DFT results

CuGa2S4 (space group I-4)
functional: DFT-PBEsol
density of states within about 0.2 eV of the Fermi level: 0.761 states/eV per atom

NpCo2Ge2 (space group I4/mmm)
functional: TASK
density of states within about 0.2 eV of the Fermi level: 0.968 states/eV per atom
spin polarisation near the Fermi level: 51.91 %
largest spin moment on one atom: 3.970 μB

CaCu4In (space group F-43m), under 6 GPa pressure
functional: r2SCAN+rVV10
density of states within about 0.2 eV of the Fermi level: 0.424 states/eV per atom

Mo5Co (space group Cmmm)
functional: DFT-PBEsol
density of states within about 0.2 eV of the Fermi level: 1.030 states/eV per atom
spin polarisation near the Fermi level: -11.22 %
largest spin moment on one atom: 1.339 μB

HfMoB2 (space group Amm2)
functional: DFT-HSE06
density of states within about 0.2 eV of the Fermi level: 0.091 states/eV per atom

Tl2Ga2AlAs5 (space group R3m)
functional: AM05
density of states within about 0.2 eV of the Fermi level: 0.034 states/eV per atom

Hf2ZnAl (space group Pmmm)
functional: DFT (LDA)
density of states within about 0.2 eV of the Fermi level: 0.671 states/eV per atom
mean Fermi velocity: 3.733 10⁵ m/s

Sn4Bi2P (space group R-3m)
functional: TM
density of states within about 0.2 eV of the Fermi level: 0.456 states/eV per atom

RbKHgSb (space group P-3m1)
functional: LAK
density of states within about 0.2 eV of the Fermi level: 0.577 states/eV per atom

Pt2Pd3Cu (space group P4/mmm)
functional: r2SCAN+SOC
density of states within about 0.2 eV of the Fermi level: 1.320 states/eV per atom

SnCdSeTe (space group R3m), on the lattice of SnGeSeTe
functional: DFT-HSE06
density of states within about 0.2 eV of the Fermi level: 0.062 states/eV per atom

RuAgO4(010) surface (space group P-1), 4.8 Å thick film
functional: DFT-PBEsol
density of states within about 0.2 eV of the Fermi level: 0.248 states/eV per atom

LiMgLa2Ru2Si4 (space group C222), under biaxial strain of +3% in the (001) plane
functional: DFT-PBEsol
density of states within about 0.2 eV of the Fermi level: 0.798 states/eV per atom
energy relative to the unstrained cell: 18.24 meV/atom
mean in-plane stress, positive in tension: 5.168 GPa

Ti2Se3 (space group R-3m), +1% [11-20] uniaxial strain
functional: optB88-vdW
density of states within about 0.2 eV of the Fermi level: 1.065 states/eV per atom
energy relative to the unstrained cell: 0.420 meV/atom
uniaxial stress, positive in tension: 0.886 GPa

TiMn2Fe5 (space group I4/mmm)
functional: MS-PBEl
remark: doubtful
density of states within about 0.2 eV of the Fermi level: 0.753 states/eV per atom
spin polarisation near the Fermi level: 11.40 %
largest spin moment on one atom: 1.845 μB

RuCo2NiRhAl5 (space group Amm2)
functional: DFT-PBEsol
density of states within about 0.2 eV of the Fermi level: 0.372 states/eV per atom
spin polarisation near the Fermi level: 6.27 %
largest spin moment on one atom: 0.145 μB